First-principles data

- Zr2PtGe2 in P4/mbm: DFT (r2SCAN) unsigned quadrupole coupling constant (QCC) of Ge 37.3 MHz, highest zero-field quadrupole resonance frequency of the Ge nuclei 6.05 MHz
- SrPtGeSi2 in I4mm: DFT (r2SCAN) unsigned quadrupole coupling constant (QCC) of Ge 31.6 MHz, highest zero-field quadrupole resonance frequency of the Ge nuclei 5.26 MHz, main component V_zz of the EFG tensor at Si 4.90 ×10²¹ V/m²
- CaLa2Sn5 in Cmcm: DFT (r2SCAN) unsigned quadrupole coupling constant (QCC) of La 10.6 MHz, highest zero-field quadrupole resonance frequency of the La nuclei 2.20 MHz
- Zr2N in I41/amd: DFT (r2SCAN) unsigned quadrupole coupling constant (QCC) of N 0.190 MHz, highest zero-field quadrupole resonance frequency of the N nuclei 0.143 MHz